First-principles data

HfTeHBr (R3m) by MACE-MPA-0+D3(BJ) (machine-learned potential) -> cell volume V (hexagonal axes) 240.8 Å³, number of formula units Z 3
TiAgO2 (Cmc2_1) by r2SCAN+U -> cell volume V (Z = 40) 2011 Å³
Au3AgCsRbP2 (Cm) by DFT (PBEsol) -> unit-cell volume 505.1 Å³, number of atoms in the cell 16
thallium gallium telluride (TlGaTe2) (I4/mcm) by r2SCAN meta-GGA -> unit cell volume (16 atoms) 507.9 Å³, volume per atom 31.74 Å³
CoPtSi2 (P21) by DFT (PBE) -> volume of the unit cell (8 atoms) 102.9 Å³, volume per atom 12.87 Å³
Ti3WC4 (C2/m) by rev-vdW-DF2 -> volume of the unit cell (16 atoms) 162.4 Å³, volume per atom 10.15 Å³
Mn2CaP2 (P-3m1) by r2SCAN meta-GGA -> volume of the unit cell 97.10 Å³, number of atoms in the cell 5
Al2Ir3La (P6/mmm) by r2SCAN meta-GGA -> unit-cell volume 105.2 Å³, number of atoms in the cell 6
NiPtCo2Fe2 (P-3m1) by EAM (force field) -> unit-cell volume 68.53 Å³, number of formula units Z 1
Sc4GeAs3 (Cmmm) by r2SCAN meta-GGA -> conventional cell volume 329.9 Å³, number of atoms in the cell 16
AlZn2MgCa (I-4m2) by r2SCAN meta-GGA (remark: doubtful: two programs disagree under PBEsol) -> unit-cell volume 205.9 Å³, number of formula units Z 2
In4HgP4S (R3m) by r2SCAN+rVV10 -> cell volume V (hexagonal axes) 765.3 Å³, number of formula units Z 3, volume per atom 25.51 Å³
monoclinic Cu2SiS3 (Cc) by DFT-LDA -> volume of the conventional unit cell (24 atoms) 400.1 Å³
Al2GaSb3 (Imm2) by PET-OMAD-S (machine-learned potential) -> unit cell volume (12 atoms) 347.2 Å³
NbTe16Se7O56 (Cm) by HSE06+D3 -> volume of the unit cell 2411 Å³, number of atoms in the cell 160, volume per atom 15.07 Å³
Mg8Rh4B (Fd-3m) by r2SCAN meta-GGA -> cell volume V (104 atoms) 1793 Å³
Bi4Ni2Mg (Cmcm) by r2SCAN+rVV10 -> unit-cell volume (Z = 4) 670.3 Å³
Al4GaInN6 (Cm) by DFT (PBEsol) -> unit-cell volume (24 atoms) 273.0 Å³
Nb2P2SeS (C2) by DFT (PBEsol) -> unit cell volume (12 atoms) 196.9 Å³
Li2SrMgF6 (R3) by HSE06 hybrid DFT -> unit-cell volume (hexagonal axes) 353.7 Å³, number of formula units Z 3
AgLiTe (P-6m2) by DFT (PBEsol) -> unit cell volume 75.45 Å³, number of formula units Z 1
C11b tungsten disilicide by DFT (PBE) -> cell volume (6 atoms) 82.06 Å³
Hg4ZnSe2Te3 (Imm2) by DFT (PBEsol) -> volume of the unit cell 614.8 Å³, number of formula units Z 2
ZrSb12O20 (I23) by r2SCAN meta-GGA -> unit-cell volume (66 atoms) 1009 Å³, volume per atom 15.29 Å³
ZrMo2Se8 (P-3m1) by rVV10 -> unit cell volume 321.0 Å³, number of formula units Z 1
PtCo5 (P-62m) by DFT-LDA -> cell volume 65.77 Å³, number of formula units Z 1
La2GeSi (Amm2) by r2SCAN meta-GGA -> cell volume V 421.9 Å³, number of formula units Z 4, volume per atom 26.37 Å³
AlZr2N (R-3m) by r2SCAN meta-GGA -> unit cell volume (hexagonal axes) 197.1 Å³, number of formula units Z 3, volume per atom 16.43 Å³
HfCuAs2 (R-3m) by BEEF-vdW -> unit cell volume (hexagonal axes, Z = 3) 231.5 Å³, volume per atom 19.29 Å³
Al2GaScAs4 (I4/mmm) by DFT (PBEsol) -> unit cell volume 304.1 Å³, number of atoms in the cell 16
TiFe2Sb (Fm-3m) by r2SCAN meta-GGA -> volume of the unit cell 223.0 Å³, number of atoms in the cell 16, volume per atom 13.94 Å³
BiBa2I (P4/mmm) by DFT (PBEsol) -> cell volume V (4 atoms) 172.4 Å³